Simulation summary

Q: What does HSE06+D3(BJ) give for Y<sub>4</sub>Sb<sub>2</sub>S<sub>3</sub> in P-3m1 (on the lattice of Bi4Sb2S3) (remark: doubtful: the gap is so narrow that the bands may be crossed or inverted)?
A: The computed smallest direct gap is 1.195 eV.